First-principles data

HgS₂Zn (space group P3m1, trigonal)
functional: DFT (PBEsol)
cell volume: 88.90 Å³
number of formula units Z: 1

C8H10N2O6 (space group P1)
functional: r2SCAN+D3(BJ)
cell volume (Z = 1): 233.0 Å³

Al₃GaTe₅ (space group R32, rhombohedral)
functional: r2SCAN+rVV10
cell volume (hexagonal axes): 3330 Å³
number of atoms in the cell: 108

BaMgCo4P4 (space group P4/mmm)
functional: r2SCAN+rVV10
cell volume (Z = 1): 150.7 Å³
volume per atom: 15.07 Å³

CaAg2Si2 (space group Pmma)
functional: r2SCAN meta-GGA
cell volume: 191.2 Å³
number of formula units Z: 2

BaO (space group P4/nmm)
functional: PBE+D3(BJ)
cell volume: 81.32 Å³
number of formula units Z: 2
volume per atom: 20.33 Å³

S₃SeSn₄Te₄ (space group Cm, monoclinic)
functional: rev-vdW-DF2
cell volume (24 atoms): 672.6 Å³
volume per atom: 28.02 Å³

CaLaS₂ (space group P4/mmm, tetragonal)
functional: PET-OMAD-S (machine-learned potential)
cell volume (4 atoms): 93.83 Å³
volume per atom: 23.46 Å³

C₄NbTaTi₂ (space group P6₃mc, hexagonal)
functional: r2SCAN meta-GGA
cell volume (16 atoms): 173.0 Å³

Na3Fe2O5 (space group P-1)
functional: r2SCAN+U
cell volume: 220.2 Å³
number of formula units Z: 2

HfO₂ (space group Pbcn, orthorhombic)
functional: DFT (PBEsol)
cell volume: 145.7 Å³
number of atoms in the cell: 12

AgCNS (space group C2/c)
functional: HSE06 hybrid DFT
cell volume: 623.3 Å³
number of formula units Z: 8

RuSe₄W₂ (space group P1̄, triclinic)
functional: r2SCAN+rVV10
cell volume (Z = 2): 296.7 Å³
volume per atom: 21.19 Å³

Ag₃Pd₂ (space group P2₁/m, monoclinic)
functional: r2SCAN meta-GGA
cell volume (Z = 2): 165.5 Å³

Mo₃Nb₄V₂ (space group P3̄m1, trigonal)
functional: MACE-MPA-0 (machine-learned potential)
cell volume: 147.3 Å³
number of atoms in the cell: 9

ordered IrGe₀.₅Si₀.₅ (space group Pmn2₁, orthorhombic)
functional: r2SCAN meta-GGA
cell volume (8 atoms): 119.3 Å³
volume per atom: 14.91 Å³